crystal & symmetry & functional & B_0 [GPa] \\
\hline
Ga₉As₈N & P31m & DFT (r2SCAN) & 78 \\
Sc₂Cu₄Ni₂Ge & C2/m & SevenNet-0 (machine-learned potential) & 117 \\
ScInW₂O₈ & P-3m1 & DFT-PBEsol & 39 \\
Ag2ZnGa & Imm2 & DFT (r2SCAN) & 96 \\
ErHCl & R-3m & r2SCAN+rVV10 & 39 \\
ZnIrTaO₆ & P4₂nm & DFT (r2SCAN) & 212 \\
LiAl₃As₂Te₂ & P-4m2 & DFT (r2SCAN) & 47 \\
Cd₄STe₃ & P3m1 & DFT (r2SCAN) & 44 \\